Formula, Space group, Functional, Result
In2 Sc1 Zr1, P4/mmm, r²SCAN, G-modulus 49.6 GPa; tensile modulus 125 GPa; ν 0.26; density ρ 6.88 g/cm³; inverse volume compressibility 85.0 GPa; elastic anisotropy (universal index) 0.50
Ge1 Se4 Sn1 Sr2, P2/m, r²SCAN+rVV10, G-modulus 30.6 GPa; tensile modulus 76.8 GPa; ν 0.25; density ρ 5.10 g/cm³; inverse volume compressibility 52.1 GPa; elastic anisotropy (universal index) 1.5
Au2 Pd1 Zn5, I4/mmm, r²SCAN, G-modulus 30.0 GPa; tensile modulus 83.6 GPa; ν 0.39; density ρ 11.6 g/cm³; inverse volume compressibility 131 GPa; elastic anisotropy (universal index) 8.8
Ge1 Hg1 Te4 Tl2, I-42m, r²SCAN+rVV10, G-modulus 13 GPa; tensile modulus 33 GPa
Cs1 Lu1 S3 Zn1, Cmcm, r²SCAN+rVV10, G-modulus 24.3 GPa; tensile modulus 59.4 GPa; ν 0.22; density ρ 5.04 g/cm³; inverse volume compressibility 34.1 GPa; elastic anisotropy (universal index) 0.97
Co1 O7 P2, P-1, r²SCAN+U, G-modulus 25.3 GPa; tensile modulus 58.3 GPa; ν 0.15; density ρ 2.93 g/cm³; inverse volume compressibility 24.2 GPa; elastic anisotropy (universal index) 2.8
Cs2Cu3TiF12, P21/c, r²SCAN, G-modulus 19.6 GPa; tensile modulus 49.1 GPa; ν 0.25; density ρ 4.29 g/cm³; inverse volume compressibility 31.4 GPa; elastic anisotropy (universal index) 0.35
Mo3 V1 W2, Cmmm, r²SCAN, G-modulus 127 GPa; tensile modulus 331 GPa; ν 0.30; density ρ 12.8 g/cm³; inverse volume compressibility 276 GPa; elastic anisotropy (universal index) 0.22